Simulation summary

Within r2SCAN+rVV10, Si-N-H glass (16 at.% N and 15 at.% H, balance Si, 2.211 g/cc) (remark: a learned potential made the glass) is found to have a pressure P of -1.0 GPa.

amorphous Si67C33 at 2.352 g/cm³ was studied in r2SCAN+rVV10 (remark: a learned potential made the glass), where its pressure P equals -6.6 GPa.